ordered Cs0.75Rb0.25Cl (space group Cmmm, No. 65) was studied in GGA-PBEsol (remark: without LO-TO splitting), where its maximum zone-center phonon frequency (no LO-TO splitting) equals 142 cm⁻¹.